DFT results

formula  space group  system  theory  result
IrNbS₄  Pmn2₁, #31  -  HSE06 with spin–orbit coupling  a-axis Seebeck coefficient α_a (undoped, T = 600 K) -524 uV/K; a-axis Seebeck coefficient α_a (undoped, T = 900 K) -384 uV/K; thermopower S (undoped, b direction, 600 K) 578 uV/K; thermopower S (undoped, b direction, 900 K) 403 uV/K; thermopower S (undoped, c direction, 600 K) 606 uV/K; thermopower S (undoped, c direction, 900 K) 423 uV/K
Ti₃CSb  Cmcm, #63  -  r2SCAN  Bader partial charge averaged over Ti sites 1.26 e; Bader partial charge averaged over C sites -2.19 e; Bader partial charge averaged over Sb sites -1.58 e
AuPd₄S  C2/c, #15  -  r2SCAN  ⟨V_Bader⟩(Pd) 15.9 Å3; ⟨V_Bader⟩(Au) 18.7 Å3; ⟨V_Bader⟩(S) 13.5 Å3
NpNa₂O₂Cl₄  C2/m, #12  -  HSE06  theoretical direct gap E_g^dir 3.42 eV
Tl2HfF6  P-3m1  -  HSE06  theoretical band gap E_g 6.04 eV
Ca₅Sr₇Ba  Imm2, #44  -  r2SCAN  plasma frequency ω_p 1.42 eV; rms Fermi velocity ⟨v_F²⟩^(1/2) 2.15 ×10⁵ m/s; ρ_0λ product 58.5 ×10⁻¹⁶ Ω m²; lowest free-carrier plasma energy 1.00 eV; maximum plasma frequency 1.68 eV; ρλ along the most favorable axis 45.0 ×10⁻¹⁶ Ω m²
C7H6ClN5Zn  P21/c  -  r2SCAN+rVV10  3d orbital population per Zn atom (occupied states) 10; occupied Zn 3d band centre relative to the VBM -4.49 eV; 2p orbital population per C atom (occupied states) 2.7; occupied C 2p band centre relative to the VBM -4.42 eV; 2p orbital population per N atom (occupied states) 3.4; occupied N 2p band centre relative to the VBM -3.90 eV
Ta₂SrO₆  P4/mmm, #123  -  r2SCAN  n-type DOS effective mass 0.97 mₑ; conduction-band effective DOS at 300 K 2.4e+19 cm⁻³; gap to the next-higher conduction band 0.08 eV; valence-band hole effective mass 1.9 mₑ; hole DOS mass m_dh 5.5 mₑ; 300 K effective density of valence-band states N_V 3.2e+20 cm⁻³
CsCrC₂O₆  R3̄, #148  -  r2SCAN+U  atomic volume 13.8 Å³ per atom
CdSeHBr  C2/m, #12  -  r2SCAN+rVV10  effective mass of electrons 0.30 mₑ
SrTa₂O₁₁P₂  R3̄m, #166  p-type conduction  r2SCAN with spin–orbit coupling  Seebeck coefficient α for a doping density of 1e+18/cm³ at 900 K 823 uV/K; Seebeck coefficient α for a doping density of 1e+19/cm³ at 900 K 625 uV/K; Seebeck coefficient α for a doping density of 1e+20/cm³ at 900 K 426 uV/K; Seebeck coefficient α for a doping density of 1e+21/cm³ at 900 K 228 uV/K
RbK₃S₂O₈  P3̄m1, #164  -  r2SCAN  4p orbital population per Rb atom (occupied states) 6.0; occupied Rb 4p band centre relative to the VBM -8.81 eV; 3p orbital population per K atom (occupied states) 6.0; occupied K 3p band centre relative to the VBM -11.57 eV; 3p orbital population per S atom (occupied states) 1.2; occupied S 3p band centre relative to the VBM -5.62 eV
Ru₂Ba₂P₂N  C2/m, #12  -  r2SCAN  plasma frequency ω_p 2.69 eV; rms Fermi velocity ⟨v_F²⟩^(1/2) 3.72 ×10⁵ m/s; ρ_0λ product 27.1 ×10⁻¹⁶ Ω m²; lowest free-carrier plasma energy 1.65 eV; maximum plasma frequency 3.18 eV; ρλ along the most favorable axis 20.0 ×10⁻¹⁶ Ω m²
PtTeCl₂  P2₁/m, #11  -  r2SCAN+rVV10  ΔE_hull 7 meV atom⁻¹; cohesion energy 3.44 eV/atom; calculated density 6.47 g cm⁻³; E_form (SOC) -0.604 eV/atom
Co2GeF8  P-1  -  r2SCAN+U and HSE06  highest longitudinal-optic (LO) polar mode frequency 690 cm⁻¹
NiCo₃  Pm3̄m, #221  -  r2SCAN  μ_Co 1.99 μ_B; μ_Ni 0.70 μ_B